crystal  space group  case  theory  (0/+2) transition level above the valence band [eV]  (0/+2) transition level below the conduction band [eV]  acceptor ionization energy (-1/0) [eV]  (-1/0) acceptor level below the conduction band [eV]  (-2/-1) double acceptor level above the valence band [eV]  (-2/-1) double acceptor level below the conduction band [eV]
Al3AgAs2Se2  P-4m2  missing Se atom (VSe)  hybrid DFT (HSE06)  0.31  1.75  1.19  0.87  1.81  0.25